Computed values

- YCF₇ (P2₁, monoclinic): r2SCAN+rVV10 total magnetic moment per atom 0.00 μ_B/atom
- MgPtNbO₆ (P4₂nm, tetragonal): DFT (r2SCAN) Nb quadrupolar coupling magnitude 27.7 MHz, highest ν_NQR(Nb) 4.56 MHz
- BaSiF6 (F-43m): DFT (r2SCAN) elastic shear modulus 9 GPa, tensile modulus 25 GPa
- LiNO₂ (Imm2, orthorhombic): MS-B86bl calculated lowest direct bandgap 2.822 eV
- Ba₃As₂ (P3̄m1, trigonal): WC volume per atom 36.8 A^3/atom
- ScIr₂O₆ (P3̄1m, trigonal): DFT (r2SCAN) principal EFG component Vzz at the Sc site -0.63 ×10²¹ V/m², ηQ(Sc) 0.00, Sc quadrupolar coupling magnitude 3.35 MHz, highest ν_NQR(Sc) 0.718 MHz, principal EFG component Vzz at the O site -7.30 ×10²¹ V/m², ηQ(O) 0.47
- Lu2S2Se (Immm): DFT (r2SCAN) softest optical mode frequency at q = 0 (negative if unstable) 64.04 cm-1
- CuAlSeS (Cc, monoclinic): DFT (r2SCAN) high-frequency dielectric constant ε∞ (r2SCAN) 6.49